DFT results

Within PBEsol+DMFT, YRh2GeAs in I4mm is found to have a largest paramagnetic-state d-shell local moment at long times of 0.096 Bohr magnetons, a maximum short-time (τ = 0) d-shell moment of 1.190 Bohr magnetons and an effective mass enhancement of 1.104.

Within PBEsol+DMFT, a neutral Cr antisite on the P site (CrP) (9-fold site) in MgCr6P4 in P-6m2, No. 187 (33 atoms/cell) is found to have a largest paramagnetic-state d-shell local moment at long times of 0.644 Bohr magnetons and a maximum short-time (τ = 0) d-shell moment of 2.041 Bohr magnetons.

SrRhO3 in P6_3/mmc, No. 194 was studied in PBEsol+DMFT, where its largest paramagnetic-state d-shell local moment at long times equals 0.189 Bohr magnetons, its maximum short-time (τ = 0) d-shell moment equals 1.351 Bohr magnetons and its effective mass enhancement equals 1.146.

CrRh in P4/mmm, No. 123 was studied in PBEsol+DMFT, where its largest paramagnetic-state d-shell local moment at long times equals 0.755 Bohr magnetons, its maximum short-time (τ = 0) d-shell moment equals 2.261 Bohr magnetons and its effective mass enhancement equals 1.679.

HT-TiPtGe in Pnma, No. 62 was studied in PBEsol+DMFT, where its largest paramagnetic-state d-shell local moment at long times equals 0.091 Bohr magnetons, its maximum short-time (τ = 0) d-shell moment equals 1.636 Bohr magnetons and its effective mass enhancement equals 1.163.

Within PBEsol+DMFT, V2Si in I4/mcm (on the lattice of Ta2Si) is found to have a largest paramagnetic-state d-shell local moment at long times of 0.547 Bohr magnetons, a maximum short-time (τ = 0) d-shell moment of 2.089 Bohr magnetons and an effective mass enhancement of 1.580.

Within PBEsol+DMFT, TcF6 in R-3 is found to have a largest paramagnetic-state d-shell local moment at long times of 0.872 Bohr magnetons and a maximum short-time (τ = 0) d-shell moment of 1.649 Bohr magnetons.

HfCr2C2 in R-3m, No. 166 (keeping the HfW2C2 lattice) was studied in PBEsol+DMFT, where its largest paramagnetic-state d-shell local moment at long times equals 1.341 Bohr magnetons, its maximum short-time (τ = 0) d-shell moment equals 2.368 Bohr magnetons and its effective mass enhancement equals 2.692.

RbFe2Te3 in C2221 was studied in PBEsol+DMFT, where its largest paramagnetic-state d-shell local moment at long times equals 2.487 Bohr magnetons and its maximum short-time (τ = 0) d-shell moment equals 2.746 Bohr magnetons.

Within PBEsol+DMFT, Hf2MnAu in P4/mmm is found to have a largest paramagnetic-state d-shell local moment at long times of 0.227 Bohr magnetons, a maximum short-time (τ = 0) d-shell moment of 1.792 Bohr magnetons and an effective mass enhancement of 1.127.

Fe3Pt2Ni2 in P-1, No. 2 was studied in PBEsol+DMFT, where its largest paramagnetic-state d-shell local moment at long times equals 2.334 Bohr magnetons and its maximum short-time (τ = 0) d-shell moment equals 2.665 Bohr magnetons.

Within PBEsol+DMFT, Nb2Ti3N5 in P-6m2 is found to have a largest paramagnetic-state d-shell local moment at long times of 0.227 Bohr magnetons, a maximum short-time (τ = 0) d-shell moment of 1.572 Bohr magnetons and an effective mass enhancement of 1.262.